Formula  Symmetry  System  Functional  Highest phonon energy ħω_max [meV]
W  Pm-3n  -  r2SCAN  31
HfFe6Ge6-type Sn$_6$V$_6$Lu  -  -  PBEsol + SOC  39
Ga$_4$Sr  I4/mmm  -  r2SCAN  29
V-phase AlSc$_2$Si$_2$  -  -  r2SCAN  54
La6As2P3Se  C2/m  -  r2SCAN  32
epsilon-TaN  P-62m  -  r2SCAN  88
spinel Co$_2$MgO$_4$  -  conduction-band electrons  PBEsol on HSE06 bands  86
IrZrSi  Pnma  -  r2SCAN  52